When PtN2S2 (C2/m) is calculated with r²SCAN and r²SCAN+rVV10, the high-frequency dielectric constant ε$_{∞}$ is 6.68, the ionic dielectric constant is 0.51, the optical refractive index is 2.58, the birefringence δ is 1.244, the sub-bandgap reflectance is 0.195 and the electronic part of the polarisability (α$_{el}$) is 15.5 Å³ per formula unit.
When a sheet of MoTe2 is calculated with N12-SX, the conduction band minimum below the vacuum level is 3.52 eV.